Computed values

AgInSnS4 in Imma, holes
functional: r2SCAN + spin-orbit coupling
remark: The undoped crystal's own electrons and holes change the coefficient by 10 μV/K or more up to 10¹⁹ per cm³ at 900 K, and the second set's often at heavier doping and lower temperature too. Those values hang on the gap, and on giving electrons and holes the same relaxation time. r2SCAN usually makes a gap too narrow. HSE06 gives these bands a gap of 1.45 eV
Seebeck coefficient S at T = 900 K and doping concentration 1e+18 cm⁻³: 141 μV K⁻¹
Seebeck coefficient S at T = 900 K and doping concentration 1e+19 cm⁻³: 605 μV K⁻¹
Seebeck coefficient S at T = 900 K and doping concentration 1e+20 cm⁻³: 423 μV K⁻¹
Seebeck coefficient S at T = 900 K and doping concentration 1e+21 cm⁻³: 229 μV K⁻¹

AgScSeS in #160, holes in the valence band
functional: HSE06 + spin-orbit coupling
Seebeck coefficient S at T = 900 K and doping concentration 1e+18 cm⁻³: 591 μV K⁻¹
Seebeck coefficient S at T = 900 K and doping concentration 1e+19 cm⁻³: 396 μV K⁻¹
Seebeck coefficient S at T = 900 K and doping concentration 1e+20 cm⁻³: 221 μV K⁻¹
Seebeck coefficient S at T = 900 K and doping concentration 1e+21 cm⁻³: 112 μV K⁻¹

fibrous red phosphorus in #2, holes in the valence band
functional: r2SCAN + spin-orbit coupling
Seebeck coefficient S at T = 900 K and doping concentration 1e+18 cm⁻³: 726 μV K⁻¹
Seebeck coefficient S at T = 900 K and doping concentration 1e+19 cm⁻³: 528 μV K⁻¹
Seebeck coefficient S at T = 900 K and doping concentration 1e+20 cm⁻³: 331 μV K⁻¹
Seebeck coefficient S at T = 900 K and doping concentration 1e+21 cm⁻³: 146 μV K⁻¹

Tl2TeCl6 in #225, free carriers (electrons)
functional: r2SCAN + spin-orbit coupling
Seebeck coefficient S at T = 900 K and doping concentration 1e+18 cm⁻³: -703 μV K⁻¹
Seebeck coefficient S at T = 900 K and doping concentration 1e+19 cm⁻³: -504 μV K⁻¹
Seebeck coefficient S at T = 900 K and doping concentration 1e+20 cm⁻³: -308 μV K⁻¹
Seebeck coefficient S at T = 900 K and doping concentration 1e+21 cm⁻³: -118 μV K⁻¹

MgPdTeO6 in P-31c, holes
functional: r2SCAN + spin-orbit coupling
Seebeck coefficient S at T = 900 K and doping concentration 1e+18 cm⁻³: 850 μV K⁻¹
Seebeck coefficient S at T = 900 K and doping concentration 1e+19 cm⁻³: 652 μV K⁻¹
Seebeck coefficient S at T = 900 K and doping concentration 1e+20 cm⁻³: 453 μV K⁻¹
Seebeck coefficient S at T = 900 K and doping concentration 1e+21 cm⁻³: 253 μV K⁻¹

thallium pentaphosphide in #26, free carriers (electrons)
functional: r2SCAN + spin-orbit coupling
Seebeck coefficient S at T = 900 K and doping concentration 1e+18 cm⁻³: -685 μV K⁻¹
Seebeck coefficient S at T = 900 K and doping concentration 1e+19 cm⁻³: -493 μV K⁻¹
Seebeck coefficient S at T = 900 K and doping concentration 1e+20 cm⁻³: -298 μV K⁻¹
Seebeck coefficient S at T = 900 K and doping concentration 1e+21 cm⁻³: -114 μV K⁻¹

K2AgNbS4 in #70, free carriers (electrons)
functional: r2SCAN + spin-orbit coupling
Seebeck coefficient S at T = 900 K and doping concentration 1e+18 cm⁻³: -783 μV K⁻¹
Seebeck coefficient S at T = 900 K and doping concentration 1e+19 cm⁻³: -585 μV K⁻¹
Seebeck coefficient S at T = 900 K and doping concentration 1e+20 cm⁻³: -386 μV K⁻¹
Seebeck coefficient S at T = 900 K and doping concentration 1e+21 cm⁻³: -188 μV K⁻¹

BABF in #190, holes in the valence band
functional: r2SCAN + spin-orbit coupling
remark: The holes are so heavy that they may hop rather than move in bands, which the calculation assumes
Seebeck coefficient S at T = 900 K and doping concentration 1e+18 cm⁻³: 870 μV K⁻¹
Seebeck coefficient S at T = 900 K and doping concentration 1e+19 cm⁻³: 672 μV K⁻¹
Seebeck coefficient S at T = 900 K and doping concentration 1e+20 cm⁻³: 473 μV K⁻¹
Seebeck coefficient S at T = 900 K and doping concentration 1e+21 cm⁻³: 274 μV K⁻¹

Zn2Ge3O8 in #212, free carriers (electrons)
functional: HSE06 + spin-orbit coupling
Seebeck coefficient S at T = 900 K and doping concentration 1e+18 cm⁻³: -483 μV K⁻¹
Seebeck coefficient S at T = 900 K and doping concentration 1e+19 cm⁻³: -288 μV K⁻¹
Seebeck coefficient S at T = 900 K and doping concentration 1e+20 cm⁻³: -118 μV K⁻¹

Mg3TeSe2 in Cc, holes
functional: r2SCAN + spin-orbit coupling
Seebeck coefficient S at T = 900 K and doping concentration 1e+18 cm⁻³: 738 μV K⁻¹
Seebeck coefficient S at T = 900 K and doping concentration 1e+19 cm⁻³: 539 μV K⁻¹
Seebeck coefficient S at T = 900 K and doping concentration 1e+20 cm⁻³: 342 μV K⁻¹
Seebeck coefficient S at T = 900 K and doping concentration 1e+21 cm⁻³: 150 μV K⁻¹

Ca2Pt3O8 in R-3m, electrons
functional: HSE06 + spin-orbit coupling
Seebeck coefficient S at T = 900 K and doping concentration 1e+18 cm⁻³: -782 μV K⁻¹
Seebeck coefficient S at T = 900 K and doping concentration 1e+19 cm⁻³: -583 μV K⁻¹
Seebeck coefficient S at T = 900 K and doping concentration 1e+20 cm⁻³: -384 μV K⁻¹
Seebeck coefficient S at T = 900 K and doping concentration 1e+21 cm⁻³: -184 μV K⁻¹

La3BO3N2 in #62, free carriers (electrons)
functional: r2SCAN + spin-orbit coupling
Seebeck coefficient S at T = 900 K and doping concentration 1e+18 cm⁻³: -584 μV K⁻¹
Seebeck coefficient S at T = 900 K and doping concentration 1e+19 cm⁻³: -387 μV K⁻¹
Seebeck coefficient S at T = 900 K and doping concentration 1e+20 cm⁻³: -196 μV K⁻¹
Seebeck coefficient S at T = 900 K and doping concentration 1e+21 cm⁻³: -50 μV K⁻¹

Cs2In3 in #139, free carriers (electrons)
functional: HSE06 + spin-orbit coupling
Seebeck coefficient S at T = 900 K and doping concentration 1e+18 cm⁻³: -122 μV K⁻¹
Seebeck coefficient S at T = 900 K and doping concentration 1e+19 cm⁻³: -137 μV K⁻¹
Seebeck coefficient S at T = 900 K and doping concentration 1e+20 cm⁻³: -133 μV K⁻¹
Seebeck coefficient S at T = 900 K and doping concentration 1e+21 cm⁻³: -63 μV K⁻¹

BaBe2Si2O7 in #31, free carriers (electrons)
functional: HSE06 + spin-orbit coupling
Seebeck coefficient S at T = 900 K and doping concentration 1e+18 cm⁻³: -532 μV K⁻¹
Seebeck coefficient S at T = 900 K and doping concentration 1e+19 cm⁻³: -336 μV K⁻¹
Seebeck coefficient S at T = 900 K and doping concentration 1e+20 cm⁻³: -154 μV K⁻¹

pyrochlore-type lanthanum zirconate, free carriers (electrons)
functional: r2SCAN + spin-orbit coupling
Seebeck coefficient S at T = 900 K and doping concentration 1e+18 cm⁻³: -762 μV K⁻¹
Seebeck coefficient S at T = 900 K and doping concentration 1e+19 cm⁻³: -564 μV K⁻¹
Seebeck coefficient S at T = 900 K and doping concentration 1e+20 cm⁻³: -369 μV K⁻¹
Seebeck coefficient S at T = 900 K and doping concentration 1e+21 cm⁻³: -190 μV K⁻¹

Zn2InAsO6 in #15, free carriers (electrons)
functional: r2SCAN + spin-orbit coupling
Seebeck coefficient S at T = 900 K and doping concentration 1e+18 cm⁻³: -455 μV K⁻¹
Seebeck coefficient S at T = 900 K and doping concentration 1e+19 cm⁻³: -262 μV K⁻¹
Seebeck coefficient S at T = 900 K and doping concentration 1e+20 cm⁻³: -101 μV K⁻¹